Simulation summary

Task: estimate the r2SCAN meta-GGA result for the Al2SiO5 (110) surface (Pnnm, No. 58).
Answer: valence band maximum below the vacuum level 7.75 eV

Task: estimate the r2SCAN meta-GGA result for Sr4In3Ge (Pmm2, No. 25).
Answer: volume dependence of the magnetic moment, ∂ln m/∂ln V 0.34 and B 31.8 GPa

Task: estimate the r2SCAN+rVV10 result for K2LiInBr6 (P21/c).
Answer: absolute value of eQV_zz/h at the lithium nucleus 0.012 MHz, frequency of the uppermost Li NQR line 0.007 MHz, electric field gradient (EFG) Vzz at indium nuclei 1.04 ×10²¹ V/m², indium electric field gradient (EFG) asymmetry parameter 0.25, absolute value of eQV_zz/h at the indium nucleus 19.4 MHz and frequency of the uppermost In NQR line 3.22 MHz

Task: estimate the r2SCAN meta-GGA result for RbScS2 (R-3m, No. 166) (T = 300 K).
Answer: grain-interior phonon thermal conductivity parallel to a at 100 nm grain size 3.9 W/(m·K), lattice thermal conductivity along the b axis within a single 100 nm grain 3.9 W/(m·K) and phonon thermal conductivity in the c direction inside one 100 nm grain 1.9 W/(m·K)